PET-OMat-S (machine-learned potential) gives TlAlPAs (R3m) a cell volume V (hexagonal axes) of 620.5 Å³ and a number of formula units Z of 6.